DFT results

Formula  Symmetry  Theory  Surface energy [J/m²]
La2MgPtO6(11-3) slab  P2_1/c, No. 14  r²SCAN  1.53